First-principles data

formula & symmetry & method & result \\
\hline
rhombohedral CrCl$_3$ & - & rVV10 & unit cell volume (hexagonal axes, Z = 6) 532.5 Å³; volume per atom 22.19 Å³ \\
oxide argyrodite Li$_6$PO$_5$Br & - & SevenNet-0+D3(BJ) (machine-learned potential) & unit-cell volume (Z = 4) 563.3 Å³ \\
MgSrBaS$_2$I$_2$ & I4mm & DFT-r2SCAN & unit cell volume 432.9 Å³; number of formula units Z 2; volume per atom 30.92 Å³ \\
Zn$_3$Ni$_3$Ge$_2$ & Pmm2 & DFT-r2SCAN & unit cell volume 101.5 Å³; number of formula units Z 1 \\
NaSbO$_2$ & P2$_1$ & DFT-r2SCAN & unit cell volume (8 atoms) 126.3 Å³; volume per atom 15.79 Å³ \\
Sn5Ge3Pb2 & Cm & revTPSS & unit cell volume 639.4 Å³; number of atoms in the cell 20 \\
TaS$_2$ & R$\bar{3}$m & r2SCAN+rVV10 & unit cell volume (hexagonal axes) 178.9 Å³; number of formula units Z 3; volume per atom 19.88 Å³ \\
rock-salt RbH & - & revPBE+D3(BJ) & unit cell volume (Z = 4) 217.0 Å³ \\
CaZrN2 & R-3m & AM05 & unit cell volume (hexagonal axes) 156.4 Å³; number of formula units Z 3 \\
Ba$_5$Sb$_2$OS & P4/mmm & DFT-HSE06 & cell volume 328.4 Å³; number of atoms in the cell 9 \\
In$_3$P$_2$As & P3m1 & GFN1-xTB (tight binding) & cell volume (6 atoms) 162.2 Å³ \\
SnAl$_3$Ga$_2$Ca$_5$ & P$\bar{6}$m2 & DFT-r2SCAN & volume of the conventional unit cell 269.5 Å³; number of formula units Z 1; volume per atom 24.50 Å³ \\